Compound, Space group, Method, Result
Nd3B2N4, "Immm, #71", "PBEsol, quasi-harmonic to first order", mean linear thermal expansion from 300 to 1000 K by PBEsol 9.0 10⁻⁶/K; mean linear thermal expansion at 300 K by PBEsol 7.8 10⁻⁶/K; mean Grüneisen parameter at 300 K by PBEsol 1.58; thermal pressure coefficient at 300 K by PBEsol 3.56 MPa/K
SrPmAlO4, I4mm, "PBEsol, quasi-harmonic to first order", mean linear thermal expansion from 300 to 1000 K by PBEsol 13.3 10⁻⁶/K; mean linear thermal expansion at 300 K by PBEsol 11.8 10⁻⁶/K; mean Grüneisen parameter at 300 K by PBEsol 2.09
L12 hafnium trialuminide, -, "PBEsol, quasi-harmonic to first order", mean linear thermal expansion from 300 to 1000 K by PBEsol 12.6 10⁻⁶/K; mean linear thermal expansion at 300 K by PBEsol 11.7 10⁻⁶/K; mean Grüneisen parameter at 300 K by PBEsol 1.67